First-principles data

cubic CdBa2SeO6 (space group Fm-3m, cubic)
functional: PET-OMat-S (machine-learned potential)
cell volume (Z = 4): 571.3 Å³

sphalerite (ZnS)
functional: optB88-vdW
cell volume (Z = 4): 162.4 Å³

cubic Kr (space group Fm-3m, cubic)
functional: r2SCAN+D3(BJ)-ATM+SOC
cell volume: 186.6 Å³
number of atoms in the cell: 4
volume per atom: 46.64 Å³

trigonal AlIn2Sb2As (space group P3m1, trigonal)
functional: PBE
cell volume (Z = 1): 193.5 Å³

trigonal Ga4In2P3Sb3 (space group P3m1, trigonal)
functional: PBEsol
cell volume (12 atoms): 312.3 Å³

monoclinic TiZr3Si4O16 (space group C2, monoclinic)
functional: r2SCAN
cell volume: 462.0 Å³
number of formula units Z: 2

monoclinic Y2Rb2S3O (space group Pm, monoclinic)
functional: MS2
cell volume: 201.9 Å³
number of atoms in the cell: 8
volume per atom: 25.24 Å³

NaCl-type SrS
functional: PET-MAD-S 1.6 (machine-learned potential)
cell volume: 221.2 Å³
number of formula units Z: 4
volume per atom: 27.65 Å³

InAl2GaAs2Bi2 (space group Cm)
functional: PBEsol
cell volume: 453.6 Å³
number of formula units Z: 2

orthorhombic Os6Mg15As2H36 (space group Imm2, orthorhombic)
functional: r2SCAN
cell volume (118 atoms): 1127 Å³

Mg3AlHfTi3N8 (space group R-3m)
functional: PBEsol
cell volume (hexagonal axes): 467.0 Å³
number of formula units Z: 3

tetragonal GeC (space group P-4m2, tetragonal)
functional: LAK
cell volume (8 atoms): 104.7 Å³

monoclinic Ti7CoK3O17 (space group Cm, monoclinic)
functional: PBE+U
cell volume (Z = 2): 725.2 Å³
volume per atom: 12.95 Å³

Sn5Ge7 (space group Cm)
functional: BLYP
cell volume: 758.8 Å³
number of atoms in the cell: 24
volume per atom: 31.62 Å³

orthorhombic PbCsI2Br (space group Pnma, orthorhombic)
functional: r2SCAN0
cell volume (20 atoms): 912.8 Å³
volume per atom: 45.64 Å³

tetragonal TiGeSe (space group P4/nmm, tetragonal)
functional: r2SCAN
cell volume (Z = 2): 102.6 Å³

rhombohedral SrSbH (space group R3m, rhombohedral)
functional: PET-OMat-S (machine-learned potential)
cell volume (hexagonal axes): 241.0 Å³
number of formula units Z: 3

B1 RbI
functional: PET-OMAD-S (machine-learned potential)
cell volume (8 atoms): 388.2 Å³

trigonal TiWSSe3 (space group P3m1, trigonal)
functional: PBE+D3(BJ)
cell volume (6 atoms): 118.2 Å³

monoclinic Ir3Mn (space group P2/m, monoclinic)
functional: r2SCAN
cell volume (Z = 1): 56.26 Å³

YCrSi (space group P4/nmm)
functional: SevenNet-l3i5 (machine-learned potential)
remark: not the ground state
cell volume (Z = 2): 115.1 Å³

tetragonal CuPtFeCrW4 (space group P4/nmm, tetragonal)
functional: r2SCAN
cell volume: 467.8 Å³
number of formula units Z: 4

tetragonal Pd2Ni2SbAs (space group P4mm, tetragonal)
functional: HSE06
cell volume: 90.19 Å³
number of formula units Z: 1
volume per atom: 15.03 Å³

orthorhombic PtYbGe (space group Pnma, orthorhombic)
functional: r2SCAN+rVV10
cell volume: 226.0 Å³
number of formula units Z: 4

orthorhombic TiCuKSe3 (space group Cmcm, orthorhombic)
functional: HSE06
cell volume: 552.5 Å³
number of atoms in the cell: 24

orthorhombic NbTa3Si3 (space group Cmcm, orthorhombic)
functional: PBEsol
cell volume: 438.9 Å³
number of formula units Z: 4

monoclinic ordered Sn0.5Ge0.5S0.5Se0.5 (space group Pm, monoclinic)
functional: rev-vdW-DF2
cell volume: 192.8 Å³
number of atoms in the cell: 8

orthorhombic AlHg2 (space group Cmmm, orthorhombic)
functional: PBEsol
cell volume: 253.2 Å³
number of atoms in the cell: 12

cubic Hg3CuTe4 (space group P-43m, cubic)
functional: PBE
cell volume: 267.1 Å³
number of atoms in the cell: 8

tetragonal In2LuLa5N2 (space group I4/mmm, tetragonal)
functional: r2SCAN+SOC
cell volume: 520.1 Å³
number of atoms in the cell: 20

As2SeTe2 (space group C2/m)
functional: PBE+D3(BJ)
cell volume: 510.9 Å³
number of formula units Z: 4

Ga3AlPSb3 (space group R3m)
functional: r2SCAN
cell volume (hexagonal axes): 644.0 Å³
number of atoms in the cell: 24